compound; space group; functional; volumetric mass density [g/cm3]; crystal binding energy relative to isolated atoms [eV per atom]
KRh(CN)₂; Cmcm; r2SCAN meta-GGA; 3.23; 5.42